Computed values

With r2SCAN meta-GGA, we obtain for monoclinic Mg₃Sr₂Zn₂ (space group C2/m, #12) a superconducting gap of 0.076 meV, a London penetration depth of 52 nm, a coherence length of 1100 nm, a Sommerfeld coefficient with phonon enhancement of 16 mJ/(K² mol of formula units), a states of both spins at Fermi level of 0.69 per eV per atom and a plasma energy of 4.6 eV.
Calculations on tetragonal tetrapalladium sulfide (space group P4̄2₁c, #114) with r2SCAN meta-GGA yield a superconducting gap of 0.015 meV, a London penetration depth of 86 nm, a coherence length of 2900 nm, a Sommerfeld coefficient with phonon enhancement of 7.7 mJ/(K² mol of formula units), a states of both spins at Fermi level of 0.48 per eV per atom and a plasma energy of 2.7 eV.
With r2SCAN meta-GGA, we obtain for tetragonal Cu₂PTi (space group I4₁/amd, #141) a superconducting gap of 0.14 meV, a gap spread of 160 %, a London penetration depth of 76 nm, a coherence length of 310 nm, a Sommerfeld coefficient with phonon enhancement of 7.3 mJ/(K² mol of formula units) and a states of both spins at Fermi level of 0.53 per eV per atom.
Calculations on hexagonal BaSn₃ (space group P6₃/mmc, #194) with r2SCAN meta-GGA yield a superconducting gap of 0.42 meV, a gap spread of 51 %, a London penetration depth of 50 nm, a coherence length of 270 nm, a Sommerfeld coefficient with phonon enhancement of 6.4 mJ/(K² mol of formula units) and a states of both spins at Fermi level of 0.38 per eV per atom.
With r2SCAN meta-GGA, we obtain for Ta4Nb (space group I4/m) a superconducting gap of 1.7 meV, a gap spread of 24 %, a London penetration depth of 37 nm, a coherence length of 33 nm, a Sommerfeld coefficient with phonon enhancement of 31 mJ/(K² mol of formula units) and a states of both spins at Fermi level of 1.27 per eV per atom.
With r2SCAN meta-GGA, we obtain for cubic HfN₄Ti₃ (space group Pm3̄m, #221) a superconducting gap of 2.2 meV, a gap spread of 34 %, a London penetration depth of 35 nm, a coherence length of 37 nm, a Sommerfeld coefficient with phonon enhancement of 15 mJ/(K² mol of formula units) and a states of both spins at Fermi level of 0.42 per eV per atom.
Calculations on hexagonal BaS₃Ta (space group P6₃/mmc, #194) with PBEsol with spin–orbit coupling yield a superconducting gap of 0.14 meV, a London penetration depth of 97 nm, a coherence length of 460 nm, a Sommerfeld coefficient with phonon enhancement of 4.5 mJ/(K² mol of formula units), a states of both spins at Fermi level of 0.26 per eV per atom and a plasma energy of 2.5 eV.
Calculations on cubic Mo₃W (space group Fm3̄m, #225) with PBEsol with spin–orbit coupling yield a superconducting gap of 0.043 meV, a London penetration depth of 32 nm, a coherence length of 2700 nm, a Sommerfeld coefficient with phonon enhancement of 7.3 mJ/(K² mol of formula units), a states of both spins at Fermi level of 0.56 per eV per atom and a plasma energy of 7.3 eV.
Calculations on tetragonal HfN₂Ti (space group P4/mmm, #123) with PBEsol with spin–orbit coupling yield a superconducting gap of 1.9 meV, a gap spread of 62 %, a London penetration depth of 34 nm, a coherence length of 46 nm, a Sommerfeld coefficient with phonon enhancement of 6.9 mJ/(K² mol of formula units) and a states of both spins at Fermi level of 0.40 per eV per atom.
Calculations on tetragonal CuSn₂Zr (space group P4/nmm, #129) with r2SCAN meta-GGA yield a superconducting gap of 0.13 meV, a London penetration depth of 54 nm, a coherence length of 590 nm, a Sommerfeld coefficient with phonon enhancement of 6.8 mJ/(K² mol of formula units), a states of both spins at Fermi level of 0.48 per eV per atom and a plasma energy of 4.5 eV.
Calculations on tetragonal CaGeNi (space group P4/nmm, #129) with r2SCAN meta-GGA yield a superconducting gap of 0.17 meV, a gap spread of 74 %, a London penetration depth of 57 nm, a coherence length of 360 nm, a Sommerfeld coefficient with phonon enhancement of 7.7 mJ/(K² mol of formula units) and a states of both spins at Fermi level of 0.72 per eV per atom.
With r2SCAN meta-GGA, we obtain for trigonal Ge₇Nb₁₀ (space group P3̄1m, #162) a superconducting gap of 0.27 meV, a gap spread of 23 %, a London penetration depth of 89 nm, a coherence length of 150 nm, a Sommerfeld coefficient with phonon enhancement of 33 mJ/(K² mol of formula units) and a states of both spins at Fermi level of 0.55 per eV per atom.